Simulation summary

1. Cu₃Sn₃S₈ in R3̄m, #166, (0001)-oriented surface: r²SCAN r2SCAN-calculated hydrogen adsorption energy ΔE_H -0.29 eV, r2SCAN-calculated chlorine adsorption energy ΔE_Cl -0.13 eV, r²SCAN adsorption energy difference ΔE_H* − ΔE_Cl* -0.16 eV
2. 2H-BaNiO₃, (101̄1)-oriented surface, slab: large: r²SCAN r2SCAN-calculated hydrogen adsorption energy ΔE_H -2.99 eV